DFT results

We ran DFT (r2SCAN) on monoclinic Ca4MgGa [C2/c] and found that its width of hyperbolic range is 0.00 eV and its mean interband ε2 from 800 to 2500 nm is 33. When trigonal CaMg2As2 [P-3m1] is calculated with DFT (r2SCAN), the distance to the next valence band is 0.06 eV. When Zr5Si3 on GaP(100) is calculated with DFT (r2SCAN), the interface energy is 0.117 J/m². We ran r²SCAN+rVV10 on Mg(BC4N4)2·2H2O [I-42d] and found that its gap slope with pressure is -114 meV/GPa, its theoretical gap slope with log volume is 2.62 eV, its theoretical least direct gap slope with log volume is 2.63 eV and its hydrostatic bulk modulus is 22.9 GPa. When monoclinic Sc2InAlN4 [P2/m] is calculated with DFT-PBEsol, the lowest optical phonon at the zone centre (negative if imaginary) is 147.9 cm⁻¹, the mean electronic relative permittivity is 8.433 and the long-wavelength refractive index (mean over directions) is 2.904. We ran DFT (r2SCAN) on orthorhombic VNiSi [Pnma] and found that its net magnetic moment is 0.00 μB/atom. We ran DFT (r2SCAN) on a N_O-Zn_In pair in c-In2O3 and found that its metastable transition level above valence band (+1/0) is 1.67 eV and its metastable transition level above valence band (0/-1) is 1.14 eV. We ran r²SCAN+U on Cu2PtO3 [Cccm] and found that its net magnetic moment is 0.00 μB/atom. We ran DFT (r2SCAN) on rhombohedral CuGePS [R3m] (temperature: 600 K) and found that its lattice thermal conductivity (a) is 8.4 W/(m K), its lattice thermal conductivity (b) is 8.4 W/(m K) and its lattice thermal conductivity (c) is 7.3 W/(m K). When Si–Se glass (49 at.% Si and 51 at.% Se) is calculated with r²SCAN+rVV10 (remark: a learned potential made the glass), the density is 3.21 g/cm³. When Pa-3 PdAs2(100) on Pca21 PtGeSe(100), fit 2 is calculated with r²SCAN+rVV10, the shortest distance across is 2.50 Å and the interface dipole is 0.0109 eV. When monoclinic La6Ir2AuTe3 [C2/m] is calculated with r²SCAN+rVV10, the electrons per atom (filled shells, La 5d) is 2.0, the band centre from the Fermi level (filled shells, La 5d) is -2.58 eV, the electrons per atom (filled shells, La 4f) is 0.2, the band centre from the Fermi level (filled shells, La 4f) is -2.18 eV, the electrons per atom (filled shells, Ir 5d) is 8.0 and the band centre from the Fermi level (filled shells, Ir 5d) is -2.59 eV. When Ga substituting for Al in ZrCuAl2 [P4/mmm] (1 in 16) is calculated with r²SCAN+D3(BJ)-ATM, the substitution energy is -0.10 eV. We ran DFT (r2SCAN) on orthorhombic MoRu3 [Imm2] and found that its unscreened plasma energy of free electrons is 6.84 eV, its least unscreened plasma energy over polarisations is 6.35 eV, its lowest plasmon is 10.95 eV, its sunlight absorbed by an opaque piece is 30 %, its daylight through a 10 nm film is 8 % and its width of hyperbolic range is 0.00 eV. When the (10-10) surface of hexagonal Sr3PtGa3Ge2 [P-62m] (slab thickness = 12.4 Å) is calculated with DFT-PBEsol, the surface energy is 0.83 J/m2. When tetragonal Zr4CoPt [P4/mcc] is calculated with DFT (r2SCAN), the bulk modulus is 115 GPa.